Computed values

crystal & space group & method & result \\
\hline
ZrHf$_{2}$GeO$_{8}$ & #121 & PBEsol & cell volume V (24 atoms) 256.9 Å³ \\
MgSiO$_{3}$ post-perovskite & - & MACE-MPA-0 (machine-learned potential) & conventional cell volume (Z = 4) 168.7 Å³ \\